DFT results

orthorhombic In5 La1 Ni2 [Immm]
functional: r2SCAN
interband ε2 (0.5 eV): 37
interband ε2 (0.75 eV): 39
interband ε2 (1 eV): 32
interband ε2 (1.25 eV): 29
interband ε2 (1.5 eV): 27
interband ε2 (2 eV): 20

Co5CuTi6 [Cmmm], +1% biaxial strain in the (100) plane
functional: r2SCAN
density of states within about 0.4 eV of the Fermi level: 0.695 states/eV per atom
spin polarisation near the Fermi level: 44.12 %
largest spin moment on one atom: 1.459 μB

trigonal C1 N1 P2 Ti4 [P$\bar{3}$m1]
functional: r2SCAN
unscreened plasma energy of free electrons: 3.54 eV
least unscreened plasma energy over polarisations: 2.95 eV
lowest plasmon: 21.27 eV
sunlight absorbed by an opaque piece: 46 %
daylight through a 10 nm film: 22 %
width of hyperbolic range: 0.00 eV

orthorhombic Pt1 Pu1 [Cmcm]
functional: PBEsol+SOC
density of states within about 0.2 eV of the Fermi level: 3.137 states/eV per atom
largest spin moment on one atom: 4.620 μB
largest orbital moment on one atom, in size: 2.629 μB

TaNbW [C2/m]
functional: r2SCAN
permittivity at 633 nm (ε1): -0.32
permittivity at 633 nm (ε2): 22

orthorhombic As1 Cs1 F2 O1 [P2$_{1}$2$_{1}$2$_{1}$]
functional: r2SCAN
volume: 20.9 Å³/atom

beta-silicon nitride, O–C defect pair (O$_\text{i}$–C$_\text{N}$)
functional: HSE06
metastable transition level above valence band (-1/-2): 4.93 eV
metastable transition level below conduction band (-1/-2): 0.85 eV

cubic Pd1 Pt1 Ti6 [Pm$\bar{3}$]
functional: r2SCAN
log moment slope with log volume: 1.68
hydrostatic bulk modulus: 154 GPa

tetragonal Mg1 Sr2 Zn1 [P4/mmm]
functional: r2SCAN
lowest optical phonon at the zone centre (negative if imaginary): 78.01 cm⁻¹
resistivity from phonons at 300 K (in the basal plane): 27.97 μΩ cm
resistivity from phonons at 300 K (along c): 31.05 μΩ cm
electron-phonon coupling constant λ: 0.383
electrons' mean free path at 300 K: 6.222 nm

InSbS [C2/m], sheet, 1 layer
functional: mTASK
surface electron affinity: 2.57 eV

monoclinic Cd2 Hg1 S3 Se1 Zn1 [Pm]
functional: HSE06
formation energy: -0.67 eV/atom

BaZnSnS4 [Fdd2], F on S's site, site 16b at 0.13 0.46 0.88
functional: HSE06
transition level above valence band (+1/-1): 2.16 eV
transition level below conduction band (+1/-1): 1.26 eV

BiTaO$_{4}$(110) covered by TcP$_{3}$(100)
functional: r2SCAN+rVV10
work of separation: 1.32 J/m²
shortest distance across: 1.54 Å
interface dipole: 0.10 eV

tetragonal Ga2 Mg1 N4 Si1 [I$\bar{4}$2m], bands: hse06, direction: fastest, kelvin: 300, field: 300, length: 50, height: 1.52
functional: ensemble Monte Carlo (on r2SCAN's valleys corrected by HSE06, with an input set by hand)
remark: with an input chosen by hand
mean velocity of electrons over their first 50 nm at 300 kV/cm: 2.52 10⁷ cm/s
electron mobility along the field by Monte Carlo: 900 cm²/(V s)

monoclinic C3 Ti2 W1 [C2/m]
functional: r2SCAN
wavelength (dip in reflectance): 520 nm
reflectance (dip in reflectance): 37 %

rhombohedral B6 Cr1 In1 O18 Sr6 [R$\bar{3}$]
functional: HSE06
sizes of the largest moments within atomic spheres (Cr): 2.47 μB